Computed values

DFT (r2SCAN) predicts that ErAu on ZnO(000-1) has an interfacial energy of -4.20 J/m2.
DFT (r2SCAN) gives Hf5Ge3 on InGaAs2(001) an interfacial energy of 0.28 J/m2.
DFT (r2SCAN) gives the NbS/6H-SiC(000-1) interface an interfacial energy of 1.53 J/m2.
DFT (r2SCAN) predicts that the VB/GaAs(110) interface has an interfacial energy of 2.14 J/m2.